{"compound": "La8Ir3PtTe4", "space_group": "R-3m", "method": "r²SCAN+rVV10", "volume-specific absorption cross-section σ_abs/V of a small sphere in H₂O (400–700 nm) [μm²/μm³]": 7.8, "volume-specific absorption cross-section σ_abs/V of a small sphere in H₂O (700–1350 nm) [μm²/μm³]": 9.6}